Within r2SCAN, N on As's site next to interstitial Li in zinc-blende GaAs [F-43m] (remark: the host may rearrange around N_As–Li_i(-1)) is found to have a (+1/-1) CTL above the VBM of 0.95 eV.
Within HSE06+D3(BJ), 1T-VSeS ((1+1) SL) is found to have a calculated energy band gap of 0.00 eV.
Within HSE06, a chemically disordered alloy of Al1.25Co0.75O3 [No. 167] is found to have a calculated E_gap with SO coupling of 4.10 eV.
Within r2SCAN, BiSc2MoO8 [Cmmm] is found to have a partial DOS of Bi 6s states at EF per eV and Bi atom of 0.30, a partial DOS of Bi 6p states at EF per eV and Bi atom of 0.022, a partial DOS of Sc 3d states at EF per eV and Sc atom of 0.034, a partial DOS of Mo 4d states at EF per eV and Mo atom of 0.36 and a partial DOS of O 2p states at EF per eV and O atom of 0.10.
Holes in InPS4 [I-4] was studied in HSE06 + SOC, where its thermoelectric power at room temperature and a carrier density of 1e+18 cm⁻³ equals 549 μV K⁻¹, its thermoelectric power at room temperature and a carrier density of 1e+19 cm⁻³ equals 353 μV K⁻¹, its thermoelectric power at room temperature and a carrier density of 1e+20 cm⁻³ equals 171 μV K⁻¹ and its thermoelectric power at room temperature and a carrier density of 1e+21 cm⁻³ equals 66 μV K⁻¹.
MnTaO4 [No. 2] was studied in r2SCAN+U, where its hole mass mh at 10 degrees from [101] equals 1.6 m₀, its effective mass of holes at 20° to the ac-plane normal equals 4.4 m₀ and its hole mass mh at 26 degrees from [1−1−1] equals 15 m₀.
Within r2SCAN, Rb2USi4O12 [No. 2] (evaluated at temperature T = 300 K) is found to have a 100 × F_cubic/F_harmonic at classical thermal displacements of 14.
Within HSE06, the (110) Cu2ZnSiSeS3 surface [No. 8] (half a layer of Zn termination above Se, from the bulk band edges) is found to have a CBM depth below vacuum of 3.23 eV.
The C(O)–W(Hf) complex in monoclinic HfO2 was studied in HSE06 (remark: the host may rearrange around C_O–W_Hf(+8); C_O–W_Hf(+8) may not be converged; the host may rearrange around C_O–W_Hf(+7); C_O–W_Hf(+7) may not be converged; C_O–W_Hf can rearrange into a lower defect), where its (+8/+7) CTL above the VBM equals 1.43 eV and its (+8/+7) CTL below the CBM equals 4.26 eV.
ScCu3O6 [Cmmm] was studied in SevenNet-0 (machine-learned potential), where its formation energy per atom equals -1.21 eV atom⁻¹.
Within r2SCAN, Ac4N2O3 [C2/m] is found to have a direction-averaged hole mass mh (harmonic mean) of 2.414 m₀, a Hill-averaged shear modulus GH of 30.76 GPa, an E_Hill of 81.66 GPa, a Poisson's ratio (Voigt–Reuss–Hill average) of 0.327 and an isotropic aggregate VP of 3.789 km/s.
Within r2SCAN, AgScHfS4 [No. 74] (evaluated at temperature T = 300 K) is found to have a 100 × F_cubic/F_harmonic at classical thermal displacements of 20, a Γ_4ph as a percentage of Γ_total for heat-carrying phonons of 9 and a tunnelling contribution as a percentage of thermal conductivity of 7.
Within r2SCAN+rVV10, Tl3Mg2UTe6 [No. 12] is found to have an effective hole mass parallel to b of 2.6 m₀, a hole mass along the a-axis of 2.6 m₀ and an out-of-plane hole effective mass (⊥ ab) of 8.0 m₀.
Within HSE06, Ta3Nb2Fe [No. 65] is found to have an average DOS within approximately ±0.2 eV of the Fermi level of 0.928 states/eV per atom, a spin polarization P close to the Fermi level of 3.50 % and a largest single-site spin moment (m_max) of 2.812 μB.
Within r2SCAN and r2SCAN+rVV10, SrAgSbSe3 [P21/m] is found to have a highest infrared-active longitudinal optical mode frequency of 197 cm-1.
Within r2SCAN+rVV10, Tl2AgAuTe2 [No. 187] is found to have an interband imaginary permittivity ε″ at 3 eV of 17 and an interband imaginary permittivity ε″ at 5 eV of 8.0.
LaCu2InO4 [No. 164] was studied in r2SCAN, where its bulk modulus equals 115 GPa.
Within SCAN, Hf3Hg2C2 [R-3m] is found to have a cell volume per atom of 16.3 Å³/atom.
Within r2SCAN, BaCu4SnP2 [P4/mmm] is found to have an average partial charge on barium by Bader partitioning of 1.36 e, an average partial charge on copper by Bader partitioning of 0.09 e, an average partial charge on tin by Bader partitioning of 0.19 e and an average partial charge on phosphorus by Bader partitioning of -0.94 e.
Within r2SCAN+rVV10, Cs3GaS3 [No. 12] is found to have a VB1–VB2 splitting of 0.00 eV.
PbTi(PO4)2 [No. 15] was studied in r2SCAN, where its average Bader volume of Pb equals 22.5 Å^3, its average Bader volume of Ti equals 6.7 Å^3, its average Bader volume of P equals 2.8 Å^3 and its average Bader volume of O equals 15.4 Å^3.
Within r2SCAN, Sc3Pd2Al4 [No. 12] is found to have an average partial charge on scandium by Bader partitioning of 1.49 e, an average partial charge on palladium by Bader partitioning of -2.69 e and an average partial charge on aluminum by Bader partitioning of 0.23 e.
Within r2SCAN+rVV10, RbTl(SeH)2 [I4/m] is found to have a CBM effective mass of 0.26 m₀.
Ca3MgTe4 [No. 65] was studied in r2SCAN shifted to the HSE06 gap + SOC, where its calculated absorption onset energy minus bandgap equals 0.73 eV, its lowest photon energy with direct absorption coefficient α_dir ≥ 10 μm⁻¹ equals 3.53 eV, its absorption coefficient at 589 nm from direct transitions equals 0.00 per μm and its ideal solar cell efficiency for a 0.5 μm thick absorber with direct absorption only equals 7.3 %.
K2Ga2Sb2O7 [No. 164] was studied in r2SCAN, where its Ga quadrupolar coupling magnitude equals 4.12 MHz, its highest Ga NQR frequency equals 2.06 MHz, its antimony electric field gradient (Vzz) equals -34.1 ×10²¹ V/m², its η of the EFG at Sb equals 0.00, its Sb quadrupolar coupling magnitude equals 448 MHz and its highest Sb NQR frequency equals 134 MHz.
Within r2SCAN, Co3B2 [No. 127] is found to have a D_calc of 7.91 g/cc, an E_compound − E_competing phases of 112 meV/atom, a cohesive energy (E_coh) of 5.40 eV atom⁻¹ and a N(EF) of 0.55 per eV per atom.
the (0001) Sr2IrZn surface [No. 160] (slab: large) was studied in RPBE, where its E_ads of CO (RPBE) equals -1.15 eV.
Within r2SCAN+U, Ca2Co(BO3)2 [C2/m] is found to have an average second-order on-site IFC of Ca atoms of 109 N/m, an average second-order on-site IFC of Co atoms of 184 N/m, an average second-order on-site IFC of B atoms of 621 N/m and an average second-order on-site IFC of O atoms of 307 N/m.
Tl2HfSe3 [No. 11] (evaluated at temperature T = 300 K) was studied in r2SCAN+rVV10, where its 100 × F_cubic/F_harmonic at classical thermal displacements equals 22, its Γ_4ph as a percentage of Γ_total for heat-carrying phonons equals 13 and its tunnelling contribution as a percentage of thermal conductivity equals 16.
Within r2SCAN+rVV10 with HSE06 band edges, a P63mc CdS (10-10)/Pm-3m KMgF3 (100) stack is found to have a valence band offset of the film with respect to the substrate of 3.33 eV and a conduction band offset of the film with respect to the substrate of -4.27 eV.
C10H16N6NiO6 [No. 14] was studied in HSE06, where its calculated energy band gap equals 3.05 eV.
Within r2SCAN, at 300 K with vibrations, BaGdZn2Ge2 [P63/mmc] is found to have a phonon-corrected volume V at room temperature from the r2SCAN meta-GGA of 24.27 Å³/atom.